| compound | space group | functional | result |
|---|---|---|---|
| monoclinic Nb₂NiGe | P2₁/m | r2SCAN meta-GGA | elastic constant (C46) -19.4 GPa |
| orthorhombic Y₄InGa₃ | Pmm2 | r2SCAN meta-GGA | elastic constant (C44) 41.3 GPa; elastic constant (C55) 43.3 GPa; elastic constant (C66) 71.4 GPa |
| tetragonal Y₂Cu₄ZnGe₃ | P4̄m2 | r2SCAN meta-GGA | elastic constant (C11) 196 GPa; elastic constant (C12) 47.0 GPa; elastic constant (C13) 86.6 GPa; elastic constant (C33) 167 GPa; elastic constant (C44) 61.2 GPa; elastic constant (C66) 51.9 GPa |
| tetragonal ditantalum silicide | I4/mcm | r2SCAN meta-GGA | elastic constant (C11) 360 GPa; elastic constant (C12) 175 GPa; elastic constant (C13) 157 GPa; elastic constant (C33) 364 GPa; elastic constant (C44) 146 GPa; elastic constant (C66) 141 GPa |
| orthorhombic ZrNbW | Imma | r2SCAN meta-GGA | elastic constant (C44) 69.9 GPa; elastic constant (C55) 59.4 GPa; elastic constant (C66) 51.9 GPa |
| orthorhombic LaNiAl₂ | Cmcm | r2SCAN meta-GGA | elastic constant (C44) 41.0 GPa; elastic constant (C55) 79.9 GPa; elastic constant (C66) 34.3 GPa |
| Cu2(AsO4)Cl | P21/m | r2SCAN meta-GGA | elastic constant (C44) 31.7 GPa; elastic constant (C55) 31.7 GPa; elastic constant (C66) 26.5 GPa; elastic constant (C15) 12.7 GPa; elastic constant (C25) 6.1 GPa; elastic constant (C35) 16.6 GPa |
| Y15Si9C | P63mc | r2SCAN meta-GGA | elastic constant (C11) 176 GPa; elastic constant (C12) 38.1 GPa; elastic constant (C13) 41.0 GPa; elastic constant (C33) 97.0 GPa; elastic constant (C44) 53.8 GPa |